DFT results

| Formula | Symmetry | Case | Theory | Remark | Result |
|---|---|---|---|---|---|
| orthorhombic CoSe4V | #31 | - | r2SCAN+rVV10 | - | saturation magnetization 0.036 T; spin polarisation at the Fermi level 18 % |
| tetragonal Co9Ge4Y | #140 | - | DFT-r2SCAN | - | Bader partial charge averaged over Y sites 1.81 e; Bader partial charge averaged over Co sites -0.11 e; Bader partial charge averaged over Ge sites -0.20 e |
| ferroelectric orthorhombic hafnium dioxide | - | Y_Hf center | DFT-HSE06 | the host may rearrange around Y_Hf(+1) | total magnetization for charge state q = +1 2 μ_B |
| InRuGa | Cmcm | - | SCAN | - | N(E) within ~0.2 eV of E_F 0.264 states/eV per atom |